Calculated properties

formula & space group & method & result \\
\hline
K$_{2}$Co$_{3}$V$_{2}$O$_{10}$H$_{2}$ & C2/m & r²SCAN+U & K phonon band center 138 cm-1; Co phonon band center 200 cm-1; V phonon band center 413 cm-1; O phonon band center 426 cm-1; H phonon band center 1692 cm-1 \\
BaSn2O2(OH)2 & P21/m & r²SCAN+rVV10 & Ba phonon band center 96 cm-1; Sn phonon band center 140 cm-1; O phonon band center 375 cm-1; H phonon band center 1623 cm-1 \\
WAl$_{5}$ intermetallic & P6$_{3}$22 & DFT (r2SCAN) & W phonon band center 141 cm-1; Al phonon band center 282 cm-1 \\
Er$_{2}$OS$_{2}$ & P2$_{1}$/c & DFT (r2SCAN) & Er phonon band center 121 cm-1; O phonon band center 431 cm-1; S phonon band center 240 cm-1 \\